Simulation summary

[DFT (r2SCAN)] Cu7In3 with 6/28 substitution of Cu atoms by Zn: volume change vs. the unreacted elements = -9.09 %, ΔH_f = -0.0414 eV/atom, energy above the convex hull of competing phases = 0.013 eV/atom